DFT results

Compound & Symmetry & Theory & States at the Fermi level [per eV per atom] \\
\hline
SrRh6Sb3As & P-6m2 & r2SCAN & 0.57 \\
LaNi2Si & Cmcm & r2SCAN & 0.67 \\
triclinic Ni$_{7}$PtSi$_{8}$ & P$\bar{1}$ & r2SCAN & 0.27 \\
rhombohedral Sc$_{4}$Pt$_{2}$Al & R$\bar{3}$m & r2SCAN & 0.65 \\